DFT results

* SrNiGa2 (Cmcm, #63): r²SCAN density of electronic states at ε_F 0.48 per eV per atom
* Sr6Ag2S (P21/c, #14): r²SCAN density of electronic states at ε_F 0.72 per eV per atom
* TiAgZn4 (P6/mmm): r²SCAN density of electronic states at ε_F 0.47 per eV per atom
* HfZr3N4 (R-3m, #166): r²SCAN density of electronic states at ε_F 0.30 per eV per atom
* PdSe2 (R-3m, #166): r2SCAN+rVV10 density of electronic states at ε_F 0.33 per eV per atom
* Ba2CoRuO6 (I4/mmm, #139): r2SCAN+U density of electronic states at ε_F 0.34 per eV per atom
* Hf3Pd4 (R-3, #148): r²SCAN density of electronic states at ε_F 0.54 per eV per atom
* HfNb2Mo2 (Cmcm, #63): r²SCAN density of electronic states at ε_F 1.08 per eV per atom
* La5Sn3O (I4/mcm): r²SCAN density of electronic states at ε_F 0.47 per eV per atom
* YbFe2 (P63/mmc, #194): r²SCAN density of electronic states at ε_F 1.09 per eV per atom
* Sc4Mg3In2 (P-3m1): r²SCAN density of electronic states at ε_F 0.47 per eV per atom
* La9In3C2 (P-3m1, #164): r²SCAN density of electronic states at ε_F 0.53 per eV per atom
* Ti4C2SbTe (P-6m2, #187): r²SCAN density of electronic states at ε_F 0.51 per eV per atom
* Y6Ni13Al4 (Im-3m, #229): r²SCAN density of electronic states at ε_F 0.35 per eV per atom
* TlNi2S2 (I4/mmm, #139): r²SCAN density of electronic states at ε_F 0.66 per eV per atom
* MgRhIn (P42/mmc, #131): r²SCAN density of electronic states at ε_F 0.31 per eV per atom
* YPd3 (P63/mmc, #194): r²SCAN density of electronic states at ε_F 0.28 per eV per atom
* Rh2IrIn3 (Cmmm, #65): r²SCAN density of electronic states at ε_F 0.55 per eV per atom
* ZrNi2Au (I-4m2, #119): r²SCAN density of electronic states at ε_F 0.30 per eV per atom
* YZn4 (I4/mmm): r²SCAN density of electronic states at ε_F 0.47 per eV per atom
* Cs2TlTeSe (P21/m): r2SCAN+rVV10 density of electronic states at ε_F 0.13 per eV per atom
* Cu2Zn3 (P-3m1): r²SCAN density of electronic states at ε_F 0.34 per eV per atom
* Zr4CuO2 (Cmcm, #63): r²SCAN density of electronic states at ε_F 0.45 per eV per atom
* GaCrGeO6 (P42nm, #102): r2SCAN+U density of electronic states at ε_F 0.051 per eV per atom
* La2SnSe5 (Pbam, #55): r2SCAN+rVV10 density of electronic states at ε_F 0.046 per eV per atom
* CaPdSn4 (Cmmm, #65): r²SCAN density of electronic states at ε_F 0.37 per eV per atom
* CoAl3 (P42/mnm): r²SCAN density of electronic states at ε_F 0.21 per eV per atom
* Sr2Cu3AgP4 (P-4m2): r²SCAN density of electronic states at ε_F 0.38 per eV per atom
* Cr2Co5Ir (Amm2, #38): r²SCAN density of electronic states at ε_F 0.57 per eV per atom
* Ag3Bi2SnSe6 (C2/m, #12): r²SCAN density of electronic states at ε_F 0.19 per eV per atom
* SrNiIr2Ga4 (R-3m, #166): r²SCAN density of electronic states at ε_F 0.40 per eV per atom
* Ba5Mg (P4/mmm, #123): r²SCAN density of electronic states at ε_F 0.82 per eV per atom